Calculated properties

Compound & Space group & Functional & Energy above the hull (EAH) [meV atom⁻¹] & Crystal binding energy relative to isolated atoms [eV per atom] & Density ρ [g/cm^3] & ΔE$_{f}$ with SOC [eV per atom] \\
\hline
Ac$_{3}$N$_{2}$Cl$_{3}$ & Cmcm & r2SCAN+rVV10 & 42 & 5.37 & 6.91 & -2.236 \\